Calculated properties

Cs4AuLiAs2 (C2/m) | PBEsol | unit cell volume (16 atoms): 557.4 Å³
YZn3 (Cmcm) | r2SCAN | unit cell volume: 288.0 Å³ | number of formula units Z: 4